When Nb3Fe8In in P3m1 is calculated with r²SCAN, the site moments (In) is -0.07 μB. We ran r²SCAN on FeNi6Al in P4/mmm and found that its site moments (Fe) is 3.20 μB and its site moments (Al) is -0.04 μB. When CaPuV2O8 in I-4m2 is calculated with r²SCAN, the site moments (Pu) is 3.55 μB. We ran r²SCAN+rVV10 on V4SiTe8 in F-43m and found that its site moments (V) is 2.01 μB and its site moments (Si) is 0.05 μB. When Mn5SiB2 in I4/mcm is calculated with r²SCAN, the site moments (Si) is -0.16 μB and the site moments (B) is -0.16 μB. When Li3PaPu2Se6 in C2/m is calculated with r²SCAN, the site moments (Pa) is 1.08 μB and the site moments (Pu) is 5.08 μB. We ran r²SCAN on Sc2Mn3Si in P6_3/mmc and found that its site moments (Sc) is -0.16 μB and its site moments (Si) is -0.04 μB. We ran r²SCAN on CuNi5S8 in F-43m and found that its site moments (Cu) is -0.05 μB. When Bi6AtO12 in R-3 is calculated with r²SCAN+rVV10, the site moments (At) is 0.07 μB. When Rb2NaHgF6 in I4/mmm is calculated with r²SCAN, the site moments (Hg) is 0.34 μB. We ran r²SCAN+rVV10 on C22H16CuN10O6 in P-1 and found that its site moments (Cu) is 0.67 μB. When Y6AgGe2 in P-62m is calculated with r²SCAN, the site moments (Ge) is -0.06 μB.